Within optB88-vdW, Bi2SnSe5 (P1) (remark: doubtful) is found to have a direction-averaged hole mass mh (harmonic mean) of 0.599 m₀.
Within MS0, HfO3 (Cmcm) (-1% biaxial strain in the (010) plane) (remark: doubtful) is found to have a direction-averaged hole mass mh (harmonic mean) of 3.240 m₀.
Lu₂Cu₂SrPbSe₆ (Amm2, #38) was studied in MVS, where its direction-averaged hole mass mh (harmonic mean) equals 0.844 m₀.
Al₃Ga₃S₆TeSe₂ (Cm, #8) (under biaxial strain of +3% in the (001) plane) was studied in r²SCAN+rVV10, where its direction-averaged hole mass mh (harmonic mean) equals 0.861 m₀.
Be₄SO₃ (P4̄3m, #215) was studied in DFT-LDA (remark: doubtful), where its direction-averaged hole mass mh (harmonic mean) equals 0.815 m₀.
Within r²SCAN+D3(BJ), Hg₃Zn₃Se₂S₂Te₂ (Cm, #8) is found to have a direction-averaged hole mass mh (harmonic mean) of 0.145 m₀ and an energy of mixing ΔE_mix (reference states: Hg₃Zn₃Se₄Te₂ and Hg₃Zn₃S₄Te₂, both in space group Cm) of -6.916 meV per atom.
Within DFT-LDA, a two-dimensional (2D) nanosheet of Bi₂SSeI₂ (Pm, #6) (1-layer slab) is found to have a direction-averaged hole mass mh (harmonic mean) of 0.854 m₀.
Si₂H₄O₂SSe (Pc, #7) (P = 2 GPa) was studied in optB88-vdW, where its direction-averaged hole mass mh (harmonic mean) equals 2.617 m₀.
Within DFT (PBEsol), Cd3ZnSe2Te2 (Amm2) is found to have a direction-averaged hole mass mh (harmonic mean) of 0.126 m₀, a modulus of rigidity (Hill average) of 16.44 GPa, a Hill-averaged Young's modulus of 44.26 GPa, a polycrystalline Poisson's ratio ν (Hill average) of 0.346 and a polycrystalline P-wave velocity of 3.487 km/s.
NaBa₄Ta₃O₁₂ (Im3̄m, #229) (sheared by +4.5% between the [110] and [001] axes) was studied in r²SCAN+rVV10 (remark: doubtful: the result may have an error that comes from the set-up or the analysis), where its direction-averaged hole mass mh (harmonic mean) equals 1.075 m₀.
CsRbKCu₃AsP (R3m, #160) (superlattice, 1/1 stacking) was studied in r2SCAN meta-GGA, where its direction-averaged hole mass mh (harmonic mean) equals 1.260 m₀.
Ga₂InAsS₃ (Cm, #8) was studied in MGGAC, where its direction-averaged hole mass mh (harmonic mean) equals 0.881 m₀.